Calculated properties

Calculations on IrSb2O5 [C2/c] with r2SCAN+rVV10 yield a unit cell volume of 777.0 Å³ and a number of formula units Z of 8.

With r2SCANh, we obtain for zircon-type YCrO4 a unit cell volume (24 atoms) of 313.7 Å³ and a volume per atom of 13.07 Å³.

With r2SCAN, we obtain for ZrPd2Sn [P6_3/mmc] a unit cell volume (Z = 2) of 148.5 Å³.

Calculations on Cr3WO8 [Cmmm] with r2SCAN+U yield a unit cell volume of 244.1 Å³ and a number of atoms in the cell of 24.

With PBEsol, we obtain for HfNi2Si2 [I4/mmm] a unit cell volume (Z = 2) of 132.4 Å³.

Calculations on MgHgZn2Te2Se2 [C2] with PBEsol yield a unit cell volume of 442.8 Å³ and a number of formula units Z of 2.

Calculations on Mg2Pd3Ga [P-3m1] with PET-OMat-S (machine-learned potential) yield a unit cell volume of 93.73 Å³, a number of atoms in the cell of 6 and a volume per atom of 15.62 Å³.

With PBE+D3(BJ), we obtain for SnGeSb4Te8 [Cm] a unit cell volume of 868.0 Å³ and a number of atoms in the cell of 28.

Calculations on MnPdP [P4/nmm] with PBEsol yield a unit cell volume of 79.32 Å³ and a number of formula units Z of 2.

Calculations on body-centered cubic Au with r2SCAN+rVV10 yield a unit cell volume of 34.91 Å³ and a number of atoms in the cell of 2.

With r2SCAN, we obtain for CaAl2As2 [R-3m] a unit cell volume (hexagonal axes, 15 atoms) of 349.4 Å³.

With LDA, we obtain for CdZn2Te3 [P3m1] a unit cell volume (12 atoms) of 354.7 Å³.

With PBE+D3(BJ), we obtain for WMoSe2Te2 [P3m1] a unit cell volume of 130.4 Å³ and a number of formula units Z of 1.

With r2SCAN, we obtain for MnNi9In2 [P4/mmm] a unit cell volume (Z = 1) of 145.8 Å³.

Calculations on NbMnFeSn [F-43m] with LDA yield a unit cell volume (Z = 4) of 217.7 Å³ and a volume per atom of 13.61 Å³.

Calculations on ZrPbO4 [I4_1md] with MACE-MPA-0 (machine-learned potential) yield a unit cell volume (Z = 4) of 338.1 Å³.